Computed values

[HSE06 hybrid DFT] lanthanum hafnate in P2_1, No. 4: net moment per formula unit = 0.00 μB